First-principles data

P21/c La2SiO5(010) on Fm-3m TaC(100)
functional: r2SCAN+rVV10
remark: this method missed its lab check
film material's bulk k-value (static, out-of-plane): 14.5
bulk-crystal electronic permittivity of the film material in the film's out-of-plane direction: 3.65